{"formula": "moncheite (PtTe2)", "xc": "optB86b-vdW", "unit cell volume [Å³]": 75.11, "number of formula units Z": 1}